Task: estimate the GGA-PBEsol result for GdAlO3 perovskite (space group Pnma).
Answer: electronic dielectric constant 4.57, ionic dielectric constant ε_ion 15.3, refractive index (RI) 2.14, n_max − n_min 0.034, normal-incidence reflectivity from ε_∞ 0.131 and high-frequency polarizability α_∞ 6.68 Å³ per formula unit

Q: What does r²SCAN+rVV10 give for In3Se (space group Imma)?
A: The D(E_F) is 0.39 per eV per atom.

Task: estimate the HSE06 with spin–orbit coupling result for valence-band holes in Sr4SnSe5 (space group I4).
Answer: (PF/τ)_max (300 K) 25 ×10¹⁰ W/(m K² s), (PF/τ)_max (600 K) 35 ×10¹⁰ W/(m K² s) and (PF/τ)_max (900 K) 38 ×10¹⁰ W/(m K² s)

Task: estimate the r²SCAN+rVV10 result for K2MgSn2S6 (space group C2/m) (at 600 K).
Answer: frequency at 50% cumulative lattice thermal conductivity for 100 nm grains 55 cm-1 and frequency at 90% cumulative lattice thermal conductivity for 100 nm grains 197 cm-1

Task: estimate the r2SCAN meta-GGA result for TiSi2N4 (space group P63/mmc).
Answer: formation energy -1.25 eV atom⁻¹

Task: estimate the DFT-LDA result for Cu_Pt in TaMoRu3Pt3 (space group P-6m2) (1 in 9) (remark: doubtful: it includes the strain energy of another functional's geometry).
Answer: substitution energy 1.04 eV

Q: What does r2SCAN meta-GGA give for neutral v_S in Bi2O(SO4)2 (space group P-1) (site 2i at 0.34 0.08 0.58, S-rich)?
A: The unrelaxed defect formation energy is 14.81 eV and the change in total magnetic moment is 2 μ_B.

Q: What does MACE-MPA-0 (machine-learned potential) give for AgCu6Ge (space group P-6m2)?
A: The B_0 is 120 GPa.

Q: What does GGA-PBEsol give for LaSc2NC2 (space group P-3m1)?
A: The formation energy is -0.44 eV atom⁻¹.

Task: estimate the r²SCAN shifted to the HSE06 gap result for Ba7Sc7F34 (space group C2/m).
Answer: calculated offset of the absorption onset above the band gap 0.01 eV, photon energy at which the direct absorption coefficient reaches 10 μm⁻¹ 0.66 eV, 589 nm absorption coefficient due to k-conserving transitions 0.21 per μm and ideal solar cell efficiency for a 0.5 μm thick absorber with direct absorption only 9.2 %

Task: estimate the r²SCAN with spin–orbit coupling result for MgMnBr6 (space group P-31m).
Answer: spin part of the magnetisation 0.15 T

Q: What does r²SCAN+rVV10 give for the (010) facet of Sr2GaAsSe5 (space group Cmc21) (a half layer of Se termination above Se, from the bulk band edges)?
A: The E_vac − E_VBM is 5.80 eV.